Simulation summary

CmPt2 (Fd-3m) by r²SCAN => electrons per atom (filled shells, Cm 6d) 2.2, band centre from the Fermi level (filled shells, Cm 6d) -3.44 eV, electrons per atom (filled shells, Cm 5f) 7.1, band centre from the Fermi level (filled shells, Cm 5f) -3.69 eV, electrons per atom (filled shells, Pt 5d) 8.9, band centre from the Fermi level (filled shells, Pt 5d) -3.60 eV
cesium sodium silver selenide (CsNaAg2Se2) (P-3m1) by r²SCAN+rVV10 shifted to the HSE06 gap => refractive index at long wavelengths 2.52, electronic permittivity 6.36, refractive index at 589 nm 2.73, birefringence at long wavelengths 0.383, birefringence at 589 nm 0.397, onset of direct absorption at 1 per μm 1.17 eV
MgZr3Ir2NiIn2 (Amm2) by r²SCAN => bulk modulus 142 GPa
Sr2Ni4Mg3Zn3 intermetallic (P2/m) by OFR2 => energy of formation -0.14 eV/atom
scandium gallium sulfide (Sc3GaS6) (Cmc21) by r²SCAN => gap slope with pressure -24.3 meV/GPa, calculated gap slope with log volume 1.84 eV, calculated least direct gap slope with log volume 1.84 eV, hydrostatic bulk modulus 75.5 GPa
HfSc2Cu intermetallic (P4/mmm) by PET-OMat-S (machine-learned potential) => energy of formation -0.11 eV/atom
NiSi2P3 (Imm2) by r²SCAN => plasma energy 2.6 eV, root mean square Fermi speed 0.47 ×10⁶ m/s, coupling weighted logarithmic mean phonon energy 19 meV, coupling weighted root mean square phonon energy 30 meV, lambda times mean square phonon energy 170 meV², phonon energy below which half of lambda lies 15 meV
Ba2AsBr (R-3m) by r²SCAN+rVV10 => energy above hull 0.0 meV/atom, cohesive energy 4.14 eV/atom, density 4.69 g/cm³
TiN(100) [Fm-3m] covered by TiAl(110) [P4/mmm] by r²SCAN+rVV10 => work of separation 2.02 J/m², shortest distance across 2.09 Å, contact potential 1.38 eV
rhombohedral B13C2 by r²SCAN => plasma energy (a) 2.7 eV, plasma energy (c) 4.1 eV
Pd5Cu4Ga intermetallic (P4/mmm) by r²SCAN => states at the Fermi level 0.25 per eV per atom
zirconium tin sulfide (ZrSnS4) (P-4m2) by TPSS (remark: doubtful: it includes the strain energy of another functional's geometry) => energy of formation -0.99 eV/atom
bismuth magnesium titanate (P1) by r²SCAN (remark: signs depend on the cell's orientation) => piezoelectric strain coefficient (d31) -14.6 pC/N, piezoelectric strain coefficient (d32) -16.3 pC/N, piezoelectric strain coefficient (d33) 55.7 pC/N, piezoelectric strain coefficient (d34) -20.1 pC/N, piezoelectric strain coefficient (d35) 4.1 pC/N, piezoelectric strain coefficient (d36) 1.5 pC/N
lanthanum iron copper carbide (La2FeCuC) (P4/mmm) by r²SCAN (remark: metallic, and in good metals electrons carry most of the heat) => bulk over shear modulus 2.06, longitudinal sound speed 4.49 km/s, transverse sound speed 2.43 km/s, mean sound speed 2.72 km/s, Debye temperature 293 K, minimum lattice thermal conductivity 0.68 W/(m K)
strontium lanthanum scandium selenide (Sr3La3ScSe8) (R-3m) by r²SCAN+rVV10 => interband ε2 (3 eV) 0.59, interband ε2 (5 eV) 6.5
Sc9ZrIn2 intermetallic (P4/mmm) by r²SCAN => volume 23.6 Å³/atom